Computed values

tetragonal RbLu4In5 [P4/mmm], (001) facet / DFT-PBE / surface energy σ: 0.2 J/m^2
orthorhombic DyRuSi [Pnma], (101) facet / DFT (r2SCAN) / surface energy σ: 1.3 J/m^2
cubic La3Al [Pm-3m], (111) facet / r2SCAN+rVV10 / surface energy σ: 0.9 J/m^2
YZrRe4 [P-3m1], (0001) surface / DFT-PBE / surface energy σ: 2.1 J/m^2
PdNi [R-3m], (10-11) surface, 7.0 Å film / MEAM (force field) / surface energy σ: 1.5 J/m^2
tetragonal Sn9P8S [I4/mmm], (001) facet / DFT-PBEsol / surface energy σ: 0.5 J/m^2
orthorhombic Ca3Si4 [Immm], (121) facet / DFT (r2SCAN) / surface energy σ: 0.6 J/m^2
cubic Ca2RuPd [Fm-3m], (111) facet / r2SCAN+rVV10 / surface energy σ: 1.0 J/m^2
tetragonal SiS2 [I-42d], (110) surface, 11.4 Å film / MS2 (remark: doubtful: it includes the strain energy of another functional's geometry) / surface energy σ: 0.7 J/m^2
cubic cobalt [Fm-3m], (111) facet, film 10.2 angstroms in thickness / revPBE (remark: doubtful: it includes the strain energy of another functional's geometry) / surface energy σ: 2.0 J/m^2; vs expt.: Co (Fm-3m): mean surface energy = 2.282 J/m² (high temperature, near melting point)
cubic Co2S [Fm-3m], (111) facet, spin polarisation off / DFT-PBE / surface energy σ: 1.1 J/m^2
LiPtInPb [F-43m], (111) surface / r2SCAN+rVV10 / surface energy σ: 0.5 J/m^2